DFT results

r2SCAN+rVV10 shifted to the HSE06 gap predicts that KTlWS4 (P21/m, no. 11) has a threshold energy for direct absorption of 1 per micrometer of 2.91 eV, a calculated absorption onset relative to the band gap of 0.27 eV, a threshold energy for direct absorption of 10 per micrometer of 3.09 eV, a direct-transition absorption coefficient α(589 nm) of 0.00 per μm and an ideal solar conversion efficiency of a 0.5 micron thick PV cell without phonon-assisted absorption of 5.2 %.
r2SCAN shifted to the HSE06 gap predicts that TlPaSiO5 (C2/c) has a threshold energy for direct absorption of 1 per micrometer of 4.22 eV, a calculated absorption onset relative to the band gap of 0.21 eV, a threshold energy for direct absorption of 10 per micrometer of 5.24 eV, a direct-transition absorption coefficient α(589 nm) of 0.00 per μm and an ideal solar conversion efficiency of a 0.5 micron thick PV cell without phonon-assisted absorption of 0.0 %.
r2SCAN shifted to the HSE06 gap gives MgZn2S3 (Imm2, no. 44) a threshold energy for direct absorption of 1 per micrometer of 3.73 eV, a calculated absorption onset relative to the band gap of 0.03 eV, a threshold energy for direct absorption of 10 per micrometer of 4.73 eV, a direct-transition absorption coefficient α(589 nm) of 0.00 per μm and an ideal solar conversion efficiency of a 0.5 micron thick PV cell without phonon-assisted absorption of 0.5 %.
r2SCAN shifted to the HSE06 gap+SOC gives K2BiAuCl6 (P1, no. 1) a threshold energy for direct absorption of 1 per micrometer of 3.55 eV, a calculated absorption onset relative to the band gap of 0.13 eV, a threshold energy for direct absorption of 10 per micrometer of 3.58 eV, a direct-transition absorption coefficient α(589 nm) of 0.00 per μm and an ideal solar conversion efficiency of a 0.5 micron thick PV cell without phonon-assisted absorption of 1.0 %.
r2SCAN shifted to the HSE06 gap predicts that Cm2O2(CO3) (Cmcm) has a threshold energy for direct absorption of 1 per micrometer of 5.34 eV, a calculated absorption onset relative to the band gap of 0.19 eV, a threshold energy for direct absorption of 10 per micrometer of 5.77 eV, a direct-transition absorption coefficient α(589 nm) of 0.00 per μm and an ideal solar conversion efficiency of a 0.5 micron thick PV cell without phonon-assisted absorption of 0.0 %.
r2SCAN+rVV10 shifted to the HSE06 gap predicts that CsKIn2I8 (R-3, no. 148) has a threshold energy for direct absorption of 1 per micrometer of 3.48 eV, a calculated absorption onset relative to the band gap of 0.02 eV, a threshold energy for direct absorption of 10 per micrometer of 3.78 eV, a direct-transition absorption coefficient α(589 nm) of 0.00 per μm and an ideal solar conversion efficiency of a 0.5 micron thick PV cell without phonon-assisted absorption of 1.3 %.
r2SCAN shifted to the HSE06 gap predicts that CsBa(CO3)F (P-6m2, no. 187) has a threshold energy for direct absorption of 1 per micrometer of 7.07 eV, a calculated absorption onset relative to the band gap of 1.17 eV, a threshold energy for direct absorption of 10 per micrometer of 8.15 eV, a direct-transition absorption coefficient α(589 nm) of 0.00 per μm and an ideal solar conversion efficiency of a 0.5 micron thick PV cell without phonon-assisted absorption of 0.0 %.
r2SCAN shifted to the HSE06 gap predicts that K2Np(PO4)2 (P-3) has a threshold energy for direct absorption of 1 per micrometer of 4.25 eV, a calculated absorption onset relative to the band gap of 0.20 eV, a threshold energy for direct absorption of 10 per micrometer of 5.69 eV, a direct-transition absorption coefficient α(589 nm) of 0.00 per μm and an ideal solar conversion efficiency of a 0.5 micron thick PV cell without phonon-assisted absorption of 0.0 %.
r2SCAN shifted to the HSE06 gap gives RbInW2O8 (P-3m1, no. 164) a threshold energy for direct absorption of 1 per micrometer of 6.42 eV, a calculated absorption onset relative to the band gap of 0.09 eV, a threshold energy for direct absorption of 10 per micrometer of 6.60 eV, a direct-transition absorption coefficient α(589 nm) of 0.00 per μm and an ideal solar conversion efficiency of a 0.5 micron thick PV cell without phonon-assisted absorption of 0.0 %.
r2SCAN+rVV10 shifted to the HSE06 gap gives BaAl2Cl8 (P2/c, no. 13) a threshold energy for direct absorption of 1 per micrometer of 7.26 eV, a calculated absorption onset relative to the band gap of 0.32 eV, a threshold energy for direct absorption of 10 per micrometer of 7.54 eV, a direct-transition absorption coefficient α(589 nm) of 0.00 per μm and an ideal solar conversion efficiency of a 0.5 micron thick PV cell without phonon-assisted absorption of 0.0 %.
r2SCAN+U+rVV10 shifted to the HSE06 gap gives CuNi2(SeO3)2Cl2 (C2/m, no. 12) a threshold energy for direct absorption of 1 per micrometer of 3.97 eV, a calculated absorption onset relative to the band gap of 0.44 eV, a threshold energy for direct absorption of 10 per micrometer of 4.20 eV, a direct-transition absorption coefficient α(589 nm) of 0.00 per μm and an ideal solar conversion efficiency of a 0.5 micron thick PV cell without phonon-assisted absorption of 0.1 %.
r2SCAN shifted to the HSE06 gap gives CuAs2O6 (C2/c) a threshold energy for direct absorption of 1 per micrometer of 3.88 eV, a calculated absorption onset relative to the band gap of 0.28 eV, a threshold energy for direct absorption of 10 per micrometer of 3.97 eV, a direct-transition absorption coefficient α(589 nm) of 0.00 per μm and an ideal solar conversion efficiency of a 0.5 micron thick PV cell without phonon-assisted absorption of 0.1 %.
r2SCAN shifted to the HSE06 gap predicts that BaEu2ZnO5 (Pnma) has a threshold energy for direct absorption of 1 per micrometer of 2.98 eV, a calculated absorption onset relative to the band gap of 0.02 eV, a threshold energy for direct absorption of 10 per micrometer of 3.08 eV, a direct-transition absorption coefficient α(589 nm) of 0.00 per μm and an ideal solar conversion efficiency of a 0.5 micron thick PV cell without phonon-assisted absorption of 4.8 %.
r2SCAN+U shifted to the HSE06 gap gives Mg2SnVO6 (P1, no. 1) a threshold energy for direct absorption of 1 per micrometer of 2.98 eV, a calculated absorption onset relative to the band gap of 0.26 eV, a threshold energy for direct absorption of 10 per micrometer of 3.10 eV, a direct-transition absorption coefficient α(589 nm) of 0.00 per μm and an ideal solar conversion efficiency of a 0.5 micron thick PV cell without phonon-assisted absorption of 3.5 %.
r2SCAN shifted to the HSE06 gap gives BaSrTiO4 (I4mm, no. 107) a threshold energy for direct absorption of 1 per micrometer of 4.39 eV, a calculated absorption onset relative to the band gap of 0.95 eV, a threshold energy for direct absorption of 10 per micrometer of 4.54 eV, a direct-transition absorption coefficient α(589 nm) of 0.00 per μm and an ideal solar conversion efficiency of a 0.5 micron thick PV cell without phonon-assisted absorption of 0.4 %.
r2SCAN+U+rVV10 shifted to the HSE06 gap predicts that NiH2P2O6·6H2O (P21/c) has a threshold energy for direct absorption of 1 per micrometer of 7.37 eV, a calculated absorption onset relative to the band gap of 0.93 eV, a threshold energy for direct absorption of 10 per micrometer of 7.64 eV, a direct-transition absorption coefficient α(589 nm) of 0.00 per μm and an ideal solar conversion efficiency of a 0.5 micron thick PV cell without phonon-assisted absorption of 0.0 %.
r2SCAN shifted to the HSE06 gap predicts that Li4GeS4 (Pnma) has a threshold energy for direct absorption of 1 per micrometer of 3.93 eV, a calculated absorption onset relative to the band gap of 0.29 eV, a threshold energy for direct absorption of 10 per micrometer of 4.62 eV, a direct-transition absorption coefficient α(589 nm) of 0.00 per μm and an ideal solar conversion efficiency of a 0.5 micron thick PV cell without phonon-assisted absorption of 0.1 %.
r2SCAN shifted to the HSE06 gap gives NaLaGa4S8 (Fddd, no. 70) a threshold energy for direct absorption of 1 per micrometer of 3.85 eV, a calculated absorption onset relative to the band gap of 0.63 eV, a threshold energy for direct absorption of 10 per micrometer of 4.23 eV, a direct-transition absorption coefficient α(589 nm) of 0.00 per μm and an ideal solar conversion efficiency of a 0.5 micron thick PV cell without phonon-assisted absorption of 0.3 %.
r2SCAN+U shifted to the HSE06 gap gives Zr11VO24 (Pmm2) a threshold energy for direct absorption of 1 per micrometer of 4.23 eV, a calculated absorption onset relative to the band gap of 1.15 eV, a threshold energy for direct absorption of 10 per micrometer of 6.46 eV, a direct-transition absorption coefficient α(589 nm) of 0.00 per μm and an ideal solar conversion efficiency of a 0.5 micron thick PV cell without phonon-assisted absorption of 0.0 %.
r2SCAN+U shifted to the HSE06 gap predicts that Ba2Tb2Mn4O11 (Ibam, no. 72) (remark: 4f levels left out) has a threshold energy for direct absorption of 1 per micrometer of 3.12 eV, a calculated absorption onset relative to the band gap of 0.19 eV, a threshold energy for direct absorption of 10 per micrometer of 3.24 eV, a direct-transition absorption coefficient α(589 nm) of 0.00 per μm and an ideal solar conversion efficiency of a 0.5 micron thick PV cell without phonon-assisted absorption of 3.1 %.
r2SCAN shifted to the HSE06 gap gives PaIO6 (R-3) a threshold energy for direct absorption of 1 per micrometer of 4.33 eV, a calculated absorption onset relative to the band gap of 0.23 eV, a threshold energy for direct absorption of 10 per micrometer of 5.16 eV, a direct-transition absorption coefficient α(589 nm) of 0.00 per μm and an ideal solar conversion efficiency of a 0.5 micron thick PV cell without phonon-assisted absorption of 0.0 %.
r2SCAN+rVV10 shifted to the HSE06 gap predicts that RbNaIn2Br8 (I-4m2, no. 119) has a threshold energy for direct absorption of 1 per micrometer of 4.10 eV, a calculated absorption onset relative to the band gap of 0.03 eV, a threshold energy for direct absorption of 10 per micrometer of 4.64 eV, a direct-transition absorption coefficient α(589 nm) of 0.00 per μm and an ideal solar conversion efficiency of a 0.5 micron thick PV cell without phonon-assisted absorption of 0.0 %.
r2SCAN shifted to the HSE06 gap predicts that NaSrPaO4 (Imma, no. 74) has a threshold energy for direct absorption of 1 per micrometer of 5.68 eV, a calculated absorption onset relative to the band gap of 0.50 eV, a threshold energy for direct absorption of 10 per micrometer of 6.04 eV, a direct-transition absorption coefficient α(589 nm) of 0.00 per μm and an ideal solar conversion efficiency of a 0.5 micron thick PV cell without phonon-assisted absorption of 0.0 %.
r2SCAN+rVV10 shifted to the HSE06 gap gives Na3VO2(HIO6)·5H2O (P-1) a threshold energy for direct absorption of 1 per micrometer of 4.78 eV, a calculated absorption onset relative to the band gap of 0.21 eV, a threshold energy for direct absorption of 10 per micrometer of 4.84 eV, a direct-transition absorption coefficient α(589 nm) of 0.00 per μm and an ideal solar conversion efficiency of a 0.5 micron thick PV cell without phonon-assisted absorption of 0.0 %.
r2SCAN+rVV10 shifted to the HSE06 gap gives CH4EuNaO7P2 (P21/c, no. 14) a threshold energy for direct absorption of 1 per micrometer of 3.20 eV, a calculated absorption onset relative to the band gap of 0.00 eV, a threshold energy for direct absorption of 10 per micrometer of 3.21 eV, a direct-transition absorption coefficient α(589 nm) of 0.00 per μm and an ideal solar conversion efficiency of a 0.5 micron thick PV cell without phonon-assisted absorption of 2.8 %.
r2SCAN shifted to the HSE06 gap predicts that KZnScS3 (Cmcm, no. 63) has a threshold energy for direct absorption of 1 per micrometer of 3.26 eV, a calculated absorption onset relative to the band gap of 0.09 eV, a threshold energy for direct absorption of 10 per micrometer of 3.71 eV, a direct-transition absorption coefficient α(589 nm) of 0.00 per μm and an ideal solar conversion efficiency of a 0.5 micron thick PV cell without phonon-assisted absorption of 2.4 %.
r2SCAN+rVV10 shifted to the HSE06 gap gives Cs2Ag2ZrSe4 (C222, no. 21) a threshold energy for direct absorption of 1 per micrometer of 3.22 eV, a calculated absorption onset relative to the band gap of 0.48 eV, a threshold energy for direct absorption of 10 per micrometer of 3.42 eV, a direct-transition absorption coefficient α(589 nm) of 0.00 per μm and an ideal solar conversion efficiency of a 0.5 micron thick PV cell without phonon-assisted absorption of 2.4 %.
r2SCAN+rVV10 shifted to the HSE06 gap gives Np2BrCl5 (Pm) a threshold energy for direct absorption of 1 per micrometer of 3.76 eV, a calculated absorption onset relative to the band gap of 0.03 eV, a threshold energy for direct absorption of 10 per micrometer of 5.48 eV, a direct-transition absorption coefficient α(589 nm) of 0.00 per μm and an ideal solar conversion efficiency of a 0.5 micron thick PV cell without phonon-assisted absorption of 0.4 %.
r2SCAN+rVV10 shifted to the HSE06 gap predicts that Cs2Ag2CaBr6 (C2/m, no. 12) has a threshold energy for direct absorption of 1 per micrometer of 4.01 eV, a calculated absorption onset relative to the band gap of 0.24 eV, a threshold energy for direct absorption of 10 per micrometer of 4.72 eV, a direct-transition absorption coefficient α(589 nm) of 0.00 per μm and an ideal solar conversion efficiency of a 0.5 micron thick PV cell without phonon-assisted absorption of 0.0 %.
r2SCAN+rVV10 shifted to the HSE06 gap gives CrH2C4PO4 (Cmce, no. 64) a threshold energy for direct absorption of 1 per micrometer of 3.21 eV, a calculated absorption onset relative to the band gap of 0.07 eV, a threshold energy for direct absorption of 10 per micrometer of 3.69 eV, a direct-transition absorption coefficient α(589 nm) of 0.00 per μm and an ideal solar conversion efficiency of a 0.5 micron thick PV cell without phonon-assisted absorption of 2.0 %.
r2SCAN+U+rVV10 shifted to the HSE06 gap gives Tl3Mn2Cl2F5 (I4/mmm, no. 139) a threshold energy for direct absorption of 1 per micrometer of 4.09 eV, a calculated absorption onset relative to the band gap of 0.10 eV, a threshold energy for direct absorption of 10 per micrometer of 4.86 eV, a direct-transition absorption coefficient α(589 nm) of 0.00 per μm and an ideal solar conversion efficiency of a 0.5 micron thick PV cell without phonon-assisted absorption of 0.0 %.
r2SCAN shifted to the HSE06 gap predicts that K3B6O10Cl (R3m) has a threshold energy for direct absorption of 1 per micrometer of 7.02 eV, a calculated absorption onset relative to the band gap of 0.09 eV, a threshold energy for direct absorption of 10 per micrometer of 7.99 eV, a direct-transition absorption coefficient α(589 nm) of 0.00 per μm and an ideal solar conversion efficiency of a 0.5 micron thick PV cell without phonon-assisted absorption of 0.0 %.